Computed values

Q: What does r²SCAN+rVV10 give for La8Bi3SbTe4 (R-3m, no. 166)?
A: The nearest-neighbour La–Sb distance is 3.23 angstrom, the nearest-neighbour La–Bi distance is 3.26 angstrom and the nearest-neighbour La–Te distance is 3.27 angstrom.

Task: estimate the r²SCAN+rVV10 result for Cs2Cu2GeBr6 (C2/m, no. 12).
Answer: energy above the ground-state hull 45 meV per atom, cohesive energy E_c 3.10 eV/atom and density ρ 4.53 g cm⁻³

In the lab, LiBH4 (Pnma) shows a formation enthalpy of -190.8 kJ/mol (298 K).
Q: What does PET-OMATPES (a learned potential that was trained on r²SCAN), at its own relaxed structure and not DFT's give for orthorhombic LiBH4?
A: The heat of formation is -0.38 eV/atom.

Task: estimate the r²SCAN with the gap of HSE06, with independent particles result for Al3BN4 (Cm, no. 8).
Answer: extinction coefficient κ of the film at a wavelength of 532 nm 0.00 and index of refraction of the film at 532 nm 2.09

Task: estimate the r2SCAN meta-GGA result for Ti2SiGe (Pmmm, no. 47) (under +1.5% shear between [001] and [100]).
Answer: D(E) averaged from about 0.2 eV below to about 0.2 eV above E_F 0.524 states/eV per atom, average Fermi velocity 3.888 10⁵ m/s, total energy per atom referenced to zero strain 0.639 meV per atom and τ 0.890 GPa

Task: estimate the r2SCAN meta-GGA result for CaZrGeO5 (P-1) (at 300 K).
Answer: phonon frequency below which 50% of the heat is carried for a grain size of 100 nm 106 cm^-1 and phonon frequency below which 90% of the heat is carried for a grain size of 100 nm 532 cm^-1

Q: What does r2SCAN meta-GGA give for a ScTi2N3(010) slab (Immm, no. 71) (top layer ScTi2N3, then ScTi2N3)?
A: The outward shift δz of outer N atoms with respect to mid-slab is 0.01 angstrom, the outward shift δz of outer Ti atoms with respect to mid-slab is -0.16 angstrom and the outward shift δz of outer Sc atoms with respect to mid-slab is 0.02 angstrom.

Q: What does r2SCAN meta-GGA give for In2Ti5N3 (R-3m, no. 166)?
A: The phonon energy ħω below which 50% of the resistivity ρ(77 K) arises is 24 meV.

Q: What does DFT (PBEsol) give for Cu2GaAlO4 (P-3m1, no. 164) (-0.8% equibiaxial strain in (0001)) (remark: doubtful: two programs disagree under PBEsol)?
A: The hole effective mass (harmonic mean over directions) is 2.331 m₀ and the ⟨σ_∥⟩ (tension positive) is -3.037 GPa.

Task: estimate the r²SCAN+rVV10 result for C14H15NO4 (P-1, no. 2).
Answer: V/N 8.4 Å^3/atom

Q: What does r²SCAN+rVV10 give for MnIn2SeS3 (P1, no. 1) (evaluated at temperature T = 300 K)?
A: The third-order anharmonic force in classically sampled thermal configurations as a percent of the harmonic force is 20, the four-phonon scattering as a percentage of all scattering of heat-carrying phonons is 11 and the tunnelling contribution as a percentage of thermal conductivity is 1.

Q: What does DFT (PBEsol) give for LaMn2Si2C (P4/mmm, no. 123) (↑↓↑↓ spin stacking of (100) planes)?
A: The density ρ is 6.452 g cm⁻³ and the nearest-neighbor distance averaged over all atoms is 2.221 angstrom.